We ran DFT-r2SCAN on Y6PSe5 (space group C2/m) and found that its elastic constant (C46) is 24.5 GPa.
We ran DFT-r2SCAN on trigonal Co2Al2Si (space group P-3m1) and found that its elastic constant (C11) is 312 GPa, its elastic constant (C12) is 137 GPa, its elastic constant (C13) is 90.3 GPa, its elastic constant (C33) is 322 GPa, its elastic constant (C44) is 119 GPa and its elastic constant (C14) is -10.8 GPa.
We ran DFT-r2SCAN on tetragonal TaW4Si10 (space group I4/mmm) and found that its elastic constant (C11) is 401 GPa, its elastic constant (C12) is 142 GPa, its elastic constant (C13) is 101 GPa, its elastic constant (C33) is 552 GPa, its elastic constant (C44) is 219 GPa and its elastic constant (C66) is 213 GPa.
We ran DFT-r2SCAN on orthorhombic Sc2VRu3 (space group Cmmm) and found that its elastic constant (C11) is 303 GPa, its elastic constant (C12) is 156 GPa, its elastic constant (C13) is 103 GPa, its elastic constant (C22) is 303 GPa, its elastic constant (C23) is 104 GPa and its elastic constant (C33) is 328 GPa.
We ran DFT-r2SCAN on tetragonal ZrTi2Al5 (space group I4/mmm) and found that its elastic constant (C11) is 202 GPa, its elastic constant (C12) is 80.7 GPa, its elastic constant (C13) is 65.2 GPa, its elastic constant (C33) is 212 GPa, its elastic constant (C44) is 106 GPa and its elastic constant (C66) is 92.0 GPa.
When Cs2NaMn(CN)6 (space group P21/c) is calculated with DFT-r2SCAN, the elastic constant (C11) is 23.9 GPa, the elastic constant (C12) is 18.5 GPa, the elastic constant (C13) is 13.7 GPa, the elastic constant (C22) is 28.1 GPa, the elastic constant (C23) is 13.1 GPa and the elastic constant (C33) is 38.7 GPa.
When monoclinic Ag6Al5 (space group Cm) is calculated with DFT-r2SCAN, the elastic constant (C44) is 23.1 GPa, the elastic constant (C55) is 40.0 GPa, the elastic constant (C66) is 27.3 GPa, the elastic constant (C15) is -13.4 GPa, the elastic constant (C25) is 11.5 GPa and the elastic constant (C35) is -15.8 GPa.
We ran DFT-r2SCAN on Co3Ni7 (space group Amm2) and found that its elastic constant (C11) is 299 GPa, its elastic constant (C12) is 161 GPa, its elastic constant (C13) is 187 GPa, its elastic constant (C22) is 301 GPa, its elastic constant (C23) is 183 GPa and its elastic constant (C33) is 305 GPa.
When FeH2C8O8F12 (space group P-1) is calculated with r2SCAN+U+rVV10, the elastic constant (C24) is -0.3 GPa, the elastic constant (C25) is -2.9 GPa, the elastic constant (C26) is -0.9 GPa, the elastic constant (C34) is -1.0 GPa, the elastic constant (C35) is 0.4 GPa and the elastic constant (C36) is -1.2 GPa.
When orthorhombic Sc3BO6 (space group Cmc2_1) is calculated with DFT-r2SCAN, the elastic constant (C11) is 360 GPa, the elastic constant (C12) is 74.3 GPa, the elastic constant (C13) is 118 GPa, the elastic constant (C22) is 270 GPa, the elastic constant (C23) is 96.7 GPa and the elastic constant (C33) is 404 GPa.
When orthorhombic LaWN3 (space group Ama2) is calculated with DFT-r2SCAN, the elastic constant (C11) is 276 GPa, the elastic constant (C12) is 91.7 GPa, the elastic constant (C13) is 74.4 GPa, the elastic constant (C22) is 147 GPa, the elastic constant (C23) is 9.6 GPa and the elastic constant (C33) is 158 GPa.
We ran DFT-r2SCAN on HfGe2 (space group Cmcm) and found that its elastic constant (C11) is 215 GPa, its elastic constant (C12) is 73.2 GPa, its elastic constant (C13) is 89.8 GPa, its elastic constant (C22) is 175 GPa, its elastic constant (C23) is 75.0 GPa and its elastic constant (C33) is 241 GPa.